{"compound": "Cs2RbSnSb2", "space_group": "Ibam", "method": "r2SCAN+rVV10", "plasma frequency ω_p [eV]": 1.69, "r.m.s. Fermi speed [×10⁵ m/s]": 3.70, "bulk resistivity × electron mean free path [×10⁻¹⁶ Ω m²]": 66.7, "minimum unscreened plasma frequency [eV]": 0.47, "largest intraband plasma frequency [eV]": 2.72, "ρλ product along the best axis [×10⁻¹⁶ Ω m²]": 27.1}